First-principles data

crystal; space group; system; method; remark; result
BaSrYSbO6; F-43m; -; DFT-r2SCAN; -; "modulus of elasticity in shear 69 GPa; modulus of elasticity in tension 179 GPa"
SnMg2SiN4; Ama2, no. 40; -; DFT-PBEsol; -; electron effective mass m* 0.21 m₀
Fm-3m Au(111) on Pm-3m CsPbF3(100); -; -; r2SCAN+rVV10; -; "shortest interfacial contact distance 3.03 Å; interface dipole potential 0.796 eV"
Al5P3As2; Imm2; -; DFT (LDA); -; atomic volume 21 Å3/atom
Ra2NCl; R-3m, no. 166; -; r2SCAN+rVV10 shifted to the HSE06 gap; -; "computed offset of the absorption onset above the band gap 0.93 eV; photon energy at which the direct absorption coefficient reaches 10 μm⁻¹ 3.00 eV; linear absorption coefficient (direct transitions, 589 nm) 0.26 per μm; ideal solar cell efficiency η (thickness L = 0.5 μm, direct absorption) 10.8 %"
Sn6CoY2; Cmmm, no. 65; -; DFT-r2SCAN; -; "distance between the nearest cobalt and tin atoms 2.65 Å; NN Sn–Sn separation 2.93 Å; distance between the nearest yttrium and tin atoms 3.16 Å"
Heusler TiFe2Si; -; at T = 300 K; DFT-r2SCAN; -; "third-order force as a percentage of the second-order force for classical thermal displacements 9; percentage contribution of four-phonon processes to the scattering of heat-carrying phonons 7; coherence contribution to lattice thermal conductivity in percent 0.00"
MgP2(001) surface; P4_32_12, no. 96; Mg-terminated, with P beneath, from the bulk band edges; DFT-r2SCAN; -; surface electron affinity (EA) 3.1 eV
Ni2PtCoW2; P4mm, no. 99; -; DFT-HSE06; doubtful; atomic volume 13 Å3/atom
AgAu2Sn8; C2/m; 119Sn Mössbauer spectrum; DFT-r2SCAN; -; mean isomer shift δ with respect to CaSnO3 or SnO2 2.72 mm/s
Ga2ScLa; P4/mmm, no. 123; -; DFT-r2SCAN; -; "modulus of elasticity in shear 36.3 GPa; modulus of elasticity in tension 92.5 GPa; transverse contraction ratio 0.28; calculated density 5.98 g/cc; bulk modulus −V(∂P/∂V) 68.5 GPa; universal elastic anisotropy index 2.0"
BaAuScTe3; Pnma; -; r2SCAN+rVV10; -; "energy above the convex hull 13 meV atom⁻¹; cohesive energy 4.29 eV per atom; calculated density 6.95 g/cc; E_form (SOC) -1.315 eV per atom"